Computed values

chalcopyrite copper aluminum selenide / PBE / conventional cell volume (16 atoms) 355.7 Å³ / volume per atom 22.23 Å³
Nb2W2Se5Te3 in Pm / PBE+D3(BJ) / conventional cell volume 264.7 Å³ / number of atoms in the cell 12
tetragonal BaLiTeF in P4/nmm, No. 129 / PET-MAD-S 1.6+D3(BJ) (machine-learned potential) / conventional cell volume (Z = 2) 193.8 Å³
trigonal In2AlGaN4 in P3m1, No. 156 / SevenNet-l3i5 (machine-learned potential) / conventional cell volume 108.7 Å³ / number of atoms in the cell 8
chalcopyrite MgSiP2 in I-42d / revPBE+D3 / conventional cell volume 319.5 Å³ / number of formula units Z 4
monoclinic V2Sn3S10 in C2/m, No. 12 / r2SCAN+D3(BJ) / conventional cell volume (30 atoms) 627.4 Å³
Mg5ZnSe2Te4 in P3m1 / r2SCAN / conventional cell volume 363.6 Å³ / number of formula units Z 1
rhombohedral Sr2PbCdCl8 in R-3m, No. 166 / vdW-DF3-opt2 / conventional cell volume (hexagonal axes, Z = 3) 1031 Å³
orthorhombic BaTiO2S in Pmm2, No. 25 / PBE / conventional cell volume (Z = 1) 91.27 Å³
orthorhombic Ni2ZrSb in Pmma, No. 51 / r2SCAN / conventional cell volume 130.8 Å³ / number of atoms in the cell 8
tetragonal Ag2CuSnSe4 in I-4, No. 82 / r2SCAN+rVV10 / conventional cell volume 400.5 Å³ / number of atoms in the cell 16
Li3Ba2NbN4 in C2/c / PBEsol / conventional cell volume (40 atoms) 597.8 Å³
monoclinic Hg7S2Te5 in Cm, No. 8 / Stillinger-Weber (force field) / conventional cell volume 866.7 Å³ / number of atoms in the cell 28
rhombohedral HgZnSe2 in R3m, No. 160 / LAK / conventional cell volume (hexagonal axes) 329.0 Å³ / number of formula units Z 3 / volume per atom 27.42 Å³
rhombohedral ZnIn4P4S in R3m, No. 160 / r2SCAN / conventional cell volume (hexagonal axes) 740.1 Å³ / number of atoms in the cell 30
ScAuGe in F-43m / PBEsol / conventional cell volume 237.8 Å³ / number of atoms in the cell 12
V3OF5 in Pmn21 / r2SCAN+U / conventional cell volume 214.0 Å³ / number of formula units Z 2
triclinic RbGaSi2Te6 in P1, No. 1 / r2SCAN+rVV10 / conventional cell volume 340.4 Å³ / number of formula units Z 1
maghrebite (MgAl2(AsO4)2(OH)2·8H2O) / r2SCAN / conventional cell volume 348.5 Å³ / number of formula units Z 1 / volume per atom 8.500 Å³
Nb3Ru4Al in R-3m / HSE06 / conventional cell volume (hexagonal axes, Z = 3) 357.8 Å³
orthorhombic Ta4InB4 in Cmcm, No. 63 / r2SCAN / conventional cell volume 459.7 Å³ / number of formula units Z 4
SnSi4C5 in I-4m2 / MACE-MPA-0+D3(BJ) (machine-learned potential) / conventional cell volume 226.4 Å³ / number of formula units Z 2
cubic Rb3TaS4 in I-43m, No. 217 / SCAN / conventional cell volume 516.3 Å³ / number of formula units Z 2 / volume per atom 32.27 Å³
trigonal HfZrGeO6 in P321, No. 150 / r2SCAN / conventional cell volume (Z = 3) 307.3 Å³